Calculations on NaCd2InS4 [R32, #155] (start: HSE06) with derived from G0W0 from HSE06 yield an Eg(G0W0) − Eg(HSE06) of 0.93 eV.